Calculations on LiYZnBi2 [P3m1] with r2SCAN meta-GGA yield a conventional cell volume of 132.8 Å³, a number of formula units Z of 1 and a volume per atom of 26.57 Å³.

With r2SCAN meta-GGA, we obtain for L12 Cu$_{3}$Pd a conventional cell volume of 49.56 Å³, a number of atoms in the cell of 4 and a volume per atom of 12.39 Å³.

Calculations on C13H8N3O7Re [P-1] with r²SCAN+rVV10 yield a conventional cell volume (Z = 2) of 719.4 Å³.

Calculations on NTa$_{3}$Zr$_{3}$ [Fd-3m] with r2SCAN meta-GGA yield a conventional cell volume (112 atoms) of 2012 Å³.

With r2SCAN meta-GGA, we obtain for BiPt$_{2}$Te$_{3}$ [P-3m1] a conventional cell volume of 312.5 Å³, a number of atoms in the cell of 12 and a volume per atom of 26.04 Å³.

Calculations on CNb$_{2}$ [R-3m] with r2SCAN meta-GGA yield a conventional cell volume (hexagonal axes, Z = 3) of 128.0 Å³.

Calculations on Ba2MnTcO6 [P63mc] with r2SCAN meta-GGA yield a conventional cell volume of 266.6 Å³ and a number of formula units Z of 2.

Calculations on Zr4RuCu [Cmmm] with r2SCAN meta-GGA yield a conventional cell volume of 230.0 Å³ and a number of formula units Z of 2.

With SOGGA, we obtain for Na5AuBr2Cl2 [C2/m] a conventional cell volume of 484.4 Å³ and a number of formula units Z of 2.

With PET-OMat-S (machine-learned potential), we obtain for Ca$_{2}$Co$_{3}$FeSi$_{4}$ [C222] a conventional cell volume of 302.9 Å³, a number of formula units Z of 2 and a volume per atom of 15.15 Å³.

With r2SCAN meta-GGA, we obtain for CaIr$_{3}$Si$_{2}$ [Imma] a conventional cell volume (24 atoms) of 385.7 Å³.

With r²SCAN+D3(BJ), we obtain for La$_{2}$MgO$_{6}$Ti [R-3] a conventional cell volume (hexagonal axes, 30 atoms) of 360.3 Å³.

Calculations on CoNiSnZr [F-43m] with r2SCAN meta-GGA yield a conventional cell volume (Z = 4) of 243.0 Å³.

With r2SCAN meta-GGA, we obtain for Gd2IrO5 [P4/ncc] a conventional cell volume (32 atoms) of 412.5 Å³.

Calculations on B2 AlRu [Pm-3m] with PET-MAD-S 1.6 (machine-learned potential) yield a conventional cell volume of 26.48 Å³, a number of atoms in the cell of 2 and a volume per atom of 13.24 Å³.

Calculations on Ag$_{2}$GeHgS$_{2}$Te$_{2}$ [Aem2] with PET-OMat-S (machine-learned potential) yield a conventional cell volume (Z = 4) of 909.3 Å³ and a volume per atom of 28.42 Å³.